TaNi2Mo8 [C2/m] by EAM (force field) => unit-cell volume 335.6 Å³, number of atoms in the cell 22, volume per atom 15.25 Å³
CoZrGe [No. 62] by r²SCAN+rVV10 => conventional cell volume 182.5 Å³, number of formula units Z 4
Ni₄CoTi₅ [No. 123] by DFT-r2SCAN => unit-cell volume 134.3 Å³, number of atoms in the cell 10
RbScTiO4 [P-1] by r²SCAN+rVV10 => cell volume V (14 atoms) 199.5 Å³
Cu₇Ge₃ [No. 12] by DFT-r2SCAN => unit cell volume (Z = 2) 255.2 Å³
AlGaP₂ [No. 8] by PBEsol+D3(BJ) => conventional cell volume (16 atoms) 321.3 Å³
Sc₂CeS₄ [No. 63] by DFT-r2SCAN => unit cell volume 589.7 Å³, number of atoms in the cell 28, volume per atom 21.06 Å³
CaSr₆Ba₁₀ [No. 162] by DFT-r2SCAN => volume of the unit cell 1073 Å³, number of formula units Z 1
NiSi₃P₄ [No. 121] by MACE-MPA-0 (machine-learned potential) => volume of the conventional unit cell (16 atoms) 277.6 Å³, volume per atom 17.35 Å³
GaCsH₄ [No. 216] by GAM => volume of the unit cell (Z = 4) 524.6 Å³, volume per atom 21.86 Å³
beryllium [No. 194] by DFT-PBEsol => unit-cell volume 15.66 Å³, number of atoms in the cell 2
perrhenic anhydride [No. 19] by vdW-DF3-opt2 => unit cell volume 1030 Å³, number of formula units Z 8, volume per atom 14.31 Å³
SnGdN [No. 129] by HSEsol => unit cell volume 132.3 Å³, number of formula units Z 2, volume per atom 22.05 Å³
Mg2LiGaS4 [I-42m] by DFT (LDA) => unit cell volume (Z = 2) 334.9 Å³
Sr2TiZrO6 [P4/mmm] by DFT-PBE => unit cell volume 134.9 Å³, number of formula units Z 1
TlOH·H₂O [No. 14] by rev-vdW-DF2 => conventional cell volume 281.8 Å³, number of formula units Z 4, volume per atom 11.74 Å³